HISS gives Fe₅Ni (P2/m) a unit cell volume of 76.89 Å³ and a number of atoms in the cell of 6. PBEsol predicts that Ga6P2As3Sb (Pmm2) has a unit cell volume (12 atoms) of 271.6 Å³. r2SCAN predicts that Ni₃Hf₂Si₄ (Cmce) has a volume of the conventional unit cell of 477.4 Å³ and a number of formula units Z of 4. r2SCAN gives Ba3Pd2 (R3m) a volume of the conventional unit cell (hexagonal axes, 15 atoms) of 620.2 Å³. rVV10 predicts that germanium telluride (GeTe) (Cmcm) has a unit cell volume of 256.6 Å³ and a number of formula units Z of 4. PET-OMAD-S (machine-learned potential) gives Zr3Ir2Cu (Cmmm) a cell volume V of 206.4 Å³ and a number of atoms in the cell of 12. HSE06 gives KSeO2Cl (P21/m) a unit cell volume (Z = 2) of 245.9 Å³ and a volume per atom of 24.59 Å³. r2SCAN gives AlZr₃Hf₃Ge (R3̄) a unit cell volume (hexagonal axes) of 984.4 Å³ and a number of atoms in the cell of 48. r²SCAN+rVV10 predicts that SbAsI₄Br₂ (P1) has a unit cell volume (Z = 1) of 303.7 Å³ and a volume per atom of 37.96 Å³. EAM (force field) predicts that L11 PtCu (R3̄m) has a cell volume (hexagonal axes) of 76.86 Å³ and a number of atoms in the cell of 6. vdW-DF-C09 predicts that magnesium phosphide (Mg₃P₂) (P3̄m1) has a volume of the conventional unit cell of 98.31 Å³ and a number of formula units Z of 1. PET-OMAD-S (machine-learned potential) gives Zr₃HfCN₂ (Imm2) a unit cell volume of 191.8 Å³ and a number of formula units Z of 2.